DFT results

Calculations on Ti5Si in Cmmm with HSE06 yield a unit cell volume of 192.7 Å³, a number of atoms in the cell of 12 and a volume per atom of 16.06 Å³.